DFT results

compound  space group  system  method  remark  result  measured
Hf$_2$GaN  R3m, no. 160  at a pressure of 2.5 GPa  HSE06 hybrid DFT  -  electronic density of states near the Fermi level (within about 0.2 eV) 0.289 states/eV per atom; avg. Fermi velocity v$_F$ 6.033 10⁵ m/s  -
LaMg$_3$Co  P2$_1$/m, no. 11  -  r2SCAN meta-GGA  -  magnetic moment 0.00 μB/atom  -
BaLaPd$_2$As$_2$  P$\bar{3}$m1, no. 164  neutral La vacancy defect, 24 atoms per supercell, pure elements as reference  r2SCAN meta-GGA  -  formation energy E$_f$ 5.85 eV  -
Ga$_3$AlP$_2$Bi$_2$  R3m, no. 160  -  DFT (PBEsol)  -  B$_0$ 55 GPa  -
CaMn$_3$O$_4$  P2$_1$2$_1$2, no. 18  -  r2SCAN meta-GGA  -  ΔH$_f$ -2.16 eV/atom  -
Ba$_4$AuSb$_2$  R$\bar{3}$m, no. 166  -  r2SCAN+rVV10  -  (ρλ)_max (worst transport axis) 47.1 ×10⁻¹⁶ Ω m²  -
Cs$_3$BP$_2$  C2/c, no. 15  -  r2SCAN+rVV10  -  shear modulus G 7.5 GPa; Young's modulus E 19.7 GPa; negative ratio of transverse to axial strain 0.31; theoretical density 3.62 g cm⁻³; K 17.6 GPa; elastic anisotropy (universal index) 0.51  Cs3BP2 (monoclinic): density = 3.548 g/cm³ (single crystal, X-ray density)
La$_2$Ni$_3$Al$_5$  Ibam, no. 72  -  r2SCAN meta-GGA  -  theoretical E$_g$ 0.00 eV  -
inverse Heusler Fe$_2$CoGe  -  -  HSE06 hybrid DFT  doubtful: the run may have ended in a false, metastable or unconverged electronic or spin state  min. optical phonon freq. at Γ (imag. as negative) -303.4 cm-1  -
MnPd$_{12}$Cu$_3$  P4/mmm, no. 123  -  r2SCAN meta-GGA  -  mean net atomic charge of Mn from Bader analysis 0.99 e; mean net atomic charge of Pd from Bader analysis -0.16 e; mean net atomic charge of Cu from Bader analysis 0.31 e  -
AgC2N3  Pnma  -  r2SCAN+rVV10  -  E_above_hull 423 meV atom⁻¹; cohesive energy (E$_{coh}$) 5.10 eV/atom; theoretical density 3.51 g cm⁻³  -
La$_3$Zn$_2$Ga  P4/mmm, no. 123  -  DFT (PBEsol)  without LO-TO splitting  highest Γ-point phonon frequency 124 cm-1  -
LaRh$_2$GaSn  P4/nmm, no. 129  -  r2SCAN meta-GGA  -  La 5d PDOS at E$_F$ (states/eV/La atom) 1.06; La 4f PDOS at E$_F$ (states/eV/La atom) 0.11; Rh 4d PDOS at E$_F$ (states/eV/Rh atom) 0.58; Ga 4s PDOS at E$_F$ (states/eV/Ga atom) 0.044; Ga 4p PDOS at E$_F$ (states/eV/Ga atom) 0.82; Sn 5s PDOS at E$_F$ (states/eV/Sn atom) 0.038  -
BiSiSe$_3$  R$\bar{3}$, no. 148  -  r2SCAN+rVV10  -  average frequency weighted by the Bi partial VDOS 74 cm-1; average frequency weighted by the Si partial VDOS 361 cm-1; average frequency weighted by the Se partial VDOS 133 cm-1  -
BaCo(SeO$_3$)$_2$  C2/c, no. 15  -  r2SCAN+U  -  magnetic moment 0.00 μB/atom  -
CaPu2I6  C2/m  -  r2SCAN+rVV10  -  Ca 3d PDOS at E$_F$ (states/eV/Ca atom) 0.078; Pu 6d PDOS at E$_F$ (states/eV/Pu atom) 0.29; Pu 5f PDOS at E$_F$ (states/eV/Pu atom) 0.53; I 5p PDOS at E$_F$ (states/eV/I atom) 0.021  -